r2SCAN meta-GGA predicts that Ba2 O6 Pd1 Y1 [Fm-3m, cubic] has an E_above_hull of 18 meV/atom, an E_coh per atom of 5.32 eV per atom, a DOS(E_F) of 0.54 per eV per atom, an unrenormalised electronic heat capacity coefficient of 12.8 mJ/(mol K²) and a volumetric mass density of 6.47 g/cm^3.